Simulation summary

Formula; Space group; Method; Result
Cr₃V₅; P4/mmm, No. 123; r2SCAN; "E above hull 20 meV per atom; cohesive energy 4.21 eV/atom; total DOS at the Fermi energy 0.99 per eV per atom; Sommerfeld parameter γ from the bare DOS at EF 18.72 mJ/(mol K²); mass per unit volume 6.75 g/cm^3"
CdEr₂Ge₂; P4/mbm, No. 127; r2SCAN; "E above hull 0.0 meV per atom; total DOS at the Fermi energy 0.27 per eV per atom; Sommerfeld parameter γ from the bare DOS at EF 3.20 mJ/(mol K²); mass per unit volume 9.11 g/cm^3"
MnNi₅Te; P4/mmm, No. 123; r2SCAN; "E above hull 108 meV per atom; cohesive energy 4.18 eV/atom; total DOS at the Fermi energy 0.54 per eV per atom; Sommerfeld parameter γ from the bare DOS at EF 8.96 mJ/(mol K²); mass per unit volume 8.54 g/cm^3; formation energy with SOC -0.062 eV/atom"
CoTa₄Te₄; Pbam, No. 55; r²SCAN+rVV10; "E above hull 0.0 meV per atom; cohesive energy 5.78 eV/atom; total DOS at the Fermi energy 0.39 per eV per atom; Sommerfeld parameter γ from the bare DOS at EF 8.19 mJ/(mol K²); mass per unit volume 9.23 g/cm^3; formation energy with SOC -0.410 eV/atom"
InRh₅Si₂Y₂; P4/mbm, No. 127; r2SCAN; "E above hull 0.0 meV per atom; cohesive energy 5.72 eV/atom; total DOS at the Fermi energy 0.28 per eV per atom; Sommerfeld parameter γ from the bare DOS at EF 6.6 mJ/(mol K²); mass per unit volume 8.61 g/cm^3"
SnTe₈Ti₄; R3̄m, No. 166; r²SCAN+rVV10; "E above hull 64 meV per atom; cohesive energy 4.02 eV/atom; total DOS at the Fermi energy 0.56 per eV per atom; Sommerfeld parameter γ from the bare DOS at EF 17.2 mJ/(mol K²); mass per unit volume 5.78 g/cm^3; formation energy with SOC -0.695 eV/atom"
GeSe₄Ta; C2/m, No. 12; r²SCAN+rVV10; "E above hull 58 meV per atom; cohesive energy 4.43 eV/atom; total DOS at the Fermi energy 0.34 per eV per atom; Sommerfeld parameter γ from the bare DOS at EF 4.74 mJ/(mol K²); mass per unit volume 6.73 g/cm^3; formation energy with SOC -0.562 eV/atom"
Hf4Cr2In5; P2/m; r2SCAN; "E above hull 88 meV per atom; cohesive energy 4.16 eV/atom; total DOS at the Fermi energy 0.35 per eV per atom; Sommerfeld parameter γ from the bare DOS at EF 9.1 mJ/(mol K²); mass per unit volume 10.08 g/cm^3; formation energy with SOC -0.125 eV/atom"
IrMgNbRu; F4̄3m, No. 216; r2SCAN; "E above hull 0.0 meV per atom; cohesive energy 5.93 eV/atom; total DOS at the Fermi energy 0.03 per eV per atom; Sommerfeld parameter γ from the bare DOS at EF 0.24 mJ/(mol K²); mass per unit volume 11.2 g/cm^3; formation energy with SOC -0.534 eV/atom"
Pt₂Si₂Y; P4/nmm, No. 129; r2SCAN; "E above hull 0.0 meV per atom; cohesive energy 6.13 eV/atom; total DOS at the Fermi energy 0.44 per eV per atom; Sommerfeld parameter γ from the bare DOS at EF 5.20 mJ/(mol K²); mass per unit volume 10.37 g/cm^3; formation energy with SOC -1.157 eV/atom"
AlGa₂La₂; P4/mbm, No. 127; r2SCAN; "E above hull 76 meV per atom; cohesive energy 4.04 eV/atom; total DOS at the Fermi energy 0.77 per eV per atom; Sommerfeld parameter γ from the bare DOS at EF 9.10 mJ/(mol K²); mass per unit volume 5.86 g/cm^3"
InLa₂Zn₅; Cmcm, No. 63; r2SCAN; "E above hull 22 meV per atom; cohesive energy 2.64 eV/atom; total DOS at the Fermi energy 0.50 per eV per atom; Sommerfeld parameter γ from the bare DOS at EF 9.44 mJ/(mol K²); mass per unit volume 6.88 g/cm^3"
Ba₂BiSbSn; Pmmn, No. 59; r²SCAN+rVV10; "E above hull 46 meV per atom; cohesive energy 3.56 eV/atom; total DOS at the Fermi energy 0.40 per eV per atom; Sommerfeld parameter γ from the bare DOS at EF 4.70 mJ/(mol K²); mass per unit volume 6.55 g/cm^3; formation energy with SOC -0.919 eV/atom"
BiIn₃Te₂; I4/mmm, No. 139; r²SCAN+rVV10; "E above hull 30 meV per atom; cohesive energy 2.86 eV/atom; total DOS at the Fermi energy 0.33 per eV per atom; Sommerfeld parameter γ from the bare DOS at EF 4.74 mJ/(mol K²); mass per unit volume 7.51 g/cm^3; formation energy with SOC -0.273 eV/atom"
Ag₃Au₉Sr; C2/m, No. 12; r2SCAN; "E above hull 54 meV per atom; cohesive energy 3.38 eV/atom; total DOS at the Fermi energy 0.22 per eV per atom; Sommerfeld parameter γ from the bare DOS at EF 6.8 mJ/(mol K²); mass per unit volume 14.45 g/cm^3; formation energy with SOC -0.198 eV/atom"
AuCuPd; I4mm, No. 107; r2SCAN; "E above hull 20 meV per atom; cohesive energy 3.92 eV/atom; total DOS at the Fermi energy 0.29 per eV per atom; Sommerfeld parameter γ from the bare DOS at EF 2.04 mJ/(mol K²); mass per unit volume 13.9 g/cm^3; formation energy with SOC -0.124 eV/atom"
BaGeIn₂Pd; I4mm, No. 107; r2SCAN; "E above hull 0.0 meV per atom; cohesive energy 3.62 eV/atom; total DOS at the Fermi energy 0.39 per eV per atom; Sommerfeld parameter γ from the bare DOS at EF 4.65 mJ/(mol K²); mass per unit volume 7.25 g/cm^3"
AlBa₂Si₃Zn₄; P4̄m2, No. 115; r2SCAN; "E above hull 43 meV per atom; cohesive energy 3.07 eV/atom; total DOS at the Fermi energy 0.23 per eV per atom; Sommerfeld parameter γ from the bare DOS at EF 5.5 mJ/(mol K²); mass per unit volume 5.17 g/cm^3"
In₄Pt₁₃Sc₆; Im3̄m, No. 229; r2SCAN; "E above hull 134 meV per atom; cohesive energy 5.62 eV/atom; total DOS at the Fermi energy 0.53 per eV per atom; Sommerfeld parameter γ from the bare DOS at EF 28.8 mJ/(mol K²); mass per unit volume 12.81 g/cm^3; formation energy with SOC -0.908 eV/atom"
Ag₂BiCuF₈; P1̄, No. 2; r²SCAN+U; "E above hull 55 meV per atom; total DOS at the Fermi energy 0.37 per eV per atom; Sommerfeld parameter γ from the bare DOS at EF 10.6 mJ/(mol K²); mass per unit volume 6.30 g/cm^3; formation energy with SOC -1.779 eV/atom"
Ba₂CdLi₂; Immm, No. 71; r2SCAN; "E above hull 21 meV per atom; cohesive energy 1.80 eV/atom; total DOS at the Fermi energy 0.62 per eV per atom; Sommerfeld parameter γ from the bare DOS at EF 7.25 mJ/(mol K²); mass per unit volume 3.74 g/cm^3"
Mn2S3; P-31c; r2SCAN; "E above hull 41 meV per atom; cohesive energy 3.94 eV/atom; total DOS at the Fermi energy 0.41 per eV per atom; Sommerfeld parameter γ from the bare DOS at EF 4.85 mJ/(mol K²); mass per unit volume 3.73 g/cm^3"
C₂GeNiV₄; P6̄m2, No. 187; r2SCAN; "E above hull 108 meV per atom; cohesive energy 5.73 eV/atom; total DOS at the Fermi energy 0.50 per eV per atom; Sommerfeld parameter γ from the bare DOS at EF 9.52 mJ/(mol K²); mass per unit volume 6.62 g/cm^3"
CsPtTe₃U; Cmcm, No. 63; r²SCAN+rVV10; "E above hull 32 meV per atom; cohesive energy 4.36 eV/atom; total DOS at the Fermi energy 0.35 per eV per atom; Sommerfeld parameter γ from the bare DOS at EF 4.92 mJ/(mol K²); mass per unit volume 7.82 g/cm^3; formation energy with SOC -0.942 eV/atom"
Ba₄LuO₁₂Re₂; R3̄m, No. 166; r2SCAN; "E above hull 0.0 meV per atom; cohesive energy 6.04 eV/atom; total DOS at the Fermi energy 0.27 per eV per atom; Sommerfeld parameter γ from the bare DOS at EF 12.2 mJ/(mol K²); mass per unit volume 7.83 g/cm^3; formation energy with SOC -2.784 eV/atom"
CaO₆RuSc; P3̄1c, No. 163; r2SCAN; "E above hull 150 meV per atom; cohesive energy 5.42 eV/atom; total DOS at the Fermi energy 0.27 per eV per atom; Sommerfeld parameter γ from the bare DOS at EF 5.76 mJ/(mol K²); mass per unit volume 4.02 g/cm^3"
CuKMnS₃; P2₁/m, No. 11; r2SCAN; "E above hull 15 meV per atom; cohesive energy 3.68 eV/atom; total DOS at the Fermi energy 0.28 per eV per atom; Sommerfeld parameter γ from the bare DOS at EF 3.96 mJ/(mol K²); mass per unit volume 3.46 g/cm^3"
Al₂InZr₂; P4/mbm, No. 127; r2SCAN; "E above hull 99 meV per atom; cohesive energy 4.63 eV/atom; total DOS at the Fermi energy 0.40 per eV per atom; Sommerfeld parameter γ from the bare DOS at EF 4.70 mJ/(mol K²); mass per unit volume 5.85 g/cm^3"
Zr5Ru4Al; P4/mmm; r2SCAN; "E above hull 53 meV per atom; cohesive energy 6.36 eV/atom; total DOS at the Fermi energy 0.46 per eV per atom; Sommerfeld parameter γ from the bare DOS at EF 10.9 mJ/(mol K²); mass per unit volume 8.32 g/cm^3"
Co₅IrLa₁₂; C2/m, No. 12; r²SCAN+rVV10; "E above hull 117 meV per atom; cohesive energy 4.66 eV/atom; total DOS at the Fermi energy 1.00 per eV per atom; Sommerfeld parameter γ from the bare DOS at EF 42.5 mJ/(mol K²); mass per unit volume 6.55 g/cm^3; formation energy with SOC -0.026 eV/atom"
S₄SnTi; P2/m, No. 10; r²SCAN+rVV10; "E above hull 73 meV per atom; cohesive energy 4.39 eV/atom; total DOS at the Fermi energy 0.06 per eV per atom; Sommerfeld parameter γ from the bare DOS at EF 0.84 mJ/(mol K²); mass per unit volume 3.81 g/cm^3; formation energy with SOC -0.943 eV/atom"
Cu₂La₃Ni₇; R3̄m, No. 166; r2SCAN; "E above hull 2 meV per atom; cohesive energy 4.60 eV/atom; total DOS at the Fermi energy 0.61 per eV per atom; Sommerfeld parameter γ from the bare DOS at EF 17.2 mJ/(mol K²); mass per unit volume 8.62 g/cm^3"